Calculated properties

Crystal & Symmetry & Functional & Reflectance (450 nm) [%] & Reflectance (550 nm) [%] & Reflectance (633 nm) [%] & Reflectance (650 nm) [%] \\
\hline
Zr4SiAs & No. 124 & r2SCAN & 49 & 51 & 56 & 56 \\